r2SCAN+rVV10 gives Li2CaThCl8 (space group #2) a 6d-projected electron count per Th site in the occupied bands of 2.0, a 5f-projected electron count per Th site in the occupied bands of 0.6, an occupied Th 5f band center relative to the valence band maximum of -1.12 eV, a 3p-projected electron count per Cl site in the occupied bands of 5.6 and an occupied Cl 3p band center relative to the valence band maximum of -1.28 eV.